Computed values

According to r²SCANh, In₂BAs₃O₁₂ [P6₃/m] has a static dielectric constant of 6.6.
At the DFT (PBEsol) level, Al₂PbSi₂O₈ [P-3] shows a static dielectric constant of 11.1.